Calculations on Mn<sub>2</sub>Ge<sub>2</sub>Se<sub>3</sub>Te (Pm) with LDA (remark: another spin order may be lower) yield a magnetic moment of 9.4 μB/formula unit. With r2SCAN+U, we obtain for In2GaVO6 (R3) a magnetic moment of 0.00 μB/formula unit. With r²SCAN, we obtain for Cu<sub>21</sub>IrRh<sub>6</sub>Mg<sub>14</sub> (P1) a magnetic moment of 0.00 μB/formula unit. Calculations on β-triboron silicide with r²SCAN yield a magnetic moment of 0.00 μB/formula unit. Calculations on La<sub>2</sub>Ba<sub>2</sub>Se<sub>5</sub> (Pnma) with r²SCAN yield a magnetic moment of 0.00 μB/formula unit. With r²SCAN, we obtain for Ti<sub>2</sub>Ca<sub>5</sub>N<sub>10</sub> (I4/mmm) a magnetic moment of 2.00 μB/formula unit. Calculations on barium ferroniobate (Ba<sub>2</sub>FeNbO<sub>6</sub>) (I4/mmm) with GGA-PBEsol (remark: another spin order may be lower) yield a magnetic moment of 4.92 μB/formula unit. Calculations on Heusler InCu<sub>2</sub>Tb with r²SCAN (remark: 4f moments left out) yield a magnetic moment of 0.00 μB/formula unit. Calculations on Ag<sub>4</sub>Pd<sub>6</sub>MgLi<sub>4</sub>Si<sub>16</sub> (F-43m) with r²SCAN yield a magnetic moment of 0.00 μB/formula unit. With r²SCAN, we obtain for Mo<sub>4</sub>AlN<sub>6</sub> (P-31m) a magnetic moment of 0.00 μB/formula unit. With r²SCAN, we obtain for Sn<sub>3</sub>CoAu<sub>3</sub> (R-3) (remark: another spin order may be lower) a magnetic moment of 1.56 μB/formula unit. Calculations on digallium monosulfide (Ga<sub>2</sub>S) (P-3m1) with HSE06+D3 yield a magnetic moment of 0.00 μB/formula unit.